Calculated properties

crystal	space group	case	theory	remark	energy of the lowest plasmon for the best-conducting or the mean polarisation [eV]
cubic Li16Cu5Al11	I-43m, no. 217	-	r²SCAN, for the best-conducting or the mean polarisation	-	2.11
Pr4InTe3	Pm-3m	-	r²SCAN+rVV10, for the best-conducting or the mean polarisation	above a zero of ε1 at 1.73 eV that is too damped to count	13.98
tetragonal NdCo2Ge2	I4/mmm, no. 139	wavelength: 633, thickness: 10	PBEsol, for the best-conducting or the mean polarisation	above a zero of ε1 at 1.61 eV that is too damped to count	16.38
Hf5Si4	P41212	-	r²SCAN, for the best-conducting or the mean polarisation	above a zero of ε1 at 1.07 eV that is too damped to count	19.21
Cu2SCl	I-42d	-	r²SCAN, for the best-conducting or the mean polarisation	-	1.91
Zr21S8	I4/m	-	r²SCAN, for the best-conducting or the mean polarisation	above a zero of ε1 at 2.24 eV that is too damped to count	18.56
orthorhombic NdGeSi	Imma, no. 74	-	r²SCAN, for the best-conducting or the mean polarisation	-	14.65
BaAlGeF	P4/nmm	-	r²SCAN, for the best-conducting or the mean polarisation	-	0.50
rocksalt zirconium nitride	Fm-3m, no. 225	-	r²SCAN, for the best-conducting or the mean polarisation	-	3.24
RhCuGa2	Cmme	-	r²SCAN, for the best-conducting or the mean polarisation	above a zero of ε1 at 0.37 eV that is too damped to count	16.27